| crystal | symmetry | functional | result |
|---|---|---|---|
| AgK2Rb3Sb2 | R-3m | HSE06 | volume of the unit cell (hexagonal axes, 24 atoms) 959.9 Å³ |
| Ni6TiHf | P63/mmc | r2SCAN | conventional cell volume (16 atoms) 192.0 Å³; volume per atom 12.00 Å³ |
| Zr3PtCu2Al3 | P-62m | MACE-MPA-0 (machine-learned potential) | volume of the conventional unit cell (Z = 1) 155.4 Å³ |
| Ta3BiO9 | P21/m | r2SCANh | cell volume 333.3 Å³; number of formula units Z 2 |
| Zn2Ir | Cmcm | PBEsol | unit cell volume 161.6 Å³; number of atoms in the cell 12 |
| Li4GaBr5 | P3m1 | r2SCAN+rVV10 | conventional cell volume (Z = 2) 536.2 Å³ |
| Rb2PbThSe4 | P2/m | r2SCAN+rVV10 | unit cell volume (8 atoms) 263.8 Å³ |
| Ca2MgAl | P4/mmm | r2SCAN | unit-cell volume (4 atoms) 112.9 Å³ |
| ScN | P-6m2 | r2SCAN | volume of the unit cell 23.31 Å³; number of formula units Z 1 |
| ScLu3Se3O4 | Amm2 | SevenNet-l3i5 (machine-learned potential) | cell volume (22 atoms) 368.5 Å³ |
| GaNiF7 | P-1 | r2SCAN+rVV10 | cell volume 196.6 Å³; number of atoms in the cell 18; volume per atom 10.92 Å³ |
| EuGe2-type barium silicide | - | r2SCAN | cell volume (3 atoms) 76.56 Å³ |
| OsFeO4 | I41md | r2SCAN+U | cell volume 255.6 Å³; number of atoms in the cell 24 |
| In15PtAg16Te24Se8 | P1 | r2SCAN+rVV10 | conventional cell volume 2023 Å³; number of atoms in the cell 64 |
| Zn4MgSeTe4 | R3m | HSE06 | unit cell volume (hexagonal axes) 860.9 Å³; number of atoms in the cell 30 |
| SiGe7 | P-43m | GFN1-xTB (tight binding) | unit-cell volume 192.3 Å³; number of formula units Z 1 |
| CsNb6S8 | P-3 | r2SCAN | unit-cell volume 283.5 Å³; number of formula units Z 1 |
| Sn3Zr8Ge | I4mm | HSE12s | cell volume (24 atoms) 532.2 Å³; volume per atom 22.17 Å³ |
| rock-salt LaP | Fm-3m | PW91 | volume of the conventional unit cell 223.2 Å³; number of formula units Z 4 |
| LiInGaCl5 | C2/c | r2SCAN+rVV10 | cell volume V (Z = 4) 835.2 Å³ |
| Pd3BaGe | I4mm | PET-MAD-S 1.6 (machine-learned potential) | unit cell volume (Z = 2) 206.2 Å³; volume per atom 20.62 Å³ |
| Hg2Mg4Te3S3 | P1 | PET-OMAD-S (machine-learned potential) | unit-cell volume 337.9 Å³; number of atoms in the cell 12 |
| ZnPd2Ti | Pmmn | r2SCAN | volume of the unit cell 116.6 Å³; number of formula units Z 2 |
| Bi2Co2VTi | P-4m2 | PBEsol | cell volume V 104.0 Å³; number of formula units Z 1 |
| Al2PAs | R3m | GFN1-xTB (tight binding) | unit cell volume (hexagonal axes) 516.0 Å³; number of formula units Z 6 |
| TaAgTlKSe4 | I222 | PBEsol | volume of the unit cell 419.8 Å³; number of atoms in the cell 16 |
| InScB2N4 | P3m1 | HSE06 | unit cell volume 81.42 Å³; number of formula units Z 1; volume per atom 10.18 Å³ |
| Hf2CuAl3 | P63/mmc | r2SCAN | conventional cell volume 196.9 Å³; number of formula units Z 2; volume per atom 16.41 Å³ |
| Cs2Tl3I6Br | P4mm | r2SCAN+rVV10 | cell volume V (Z = 1) 550.3 Å³ |
| YBi2S4Cl | C2/m | PBEsol | conventional cell volume 376.6 Å³; number of formula units Z 2 |
| SrPbAsI | Pmm2 | PBE+D3(BJ) | cell volume V (Z = 1) 181.2 Å³; volume per atom 45.31 Å³ |
| HfTiN2 | P-6m2 | PET-MAD-S 1.6 (machine-learned potential) | cell volume V (4 atoms) 42.06 Å³; volume per atom 10.52 Å³ |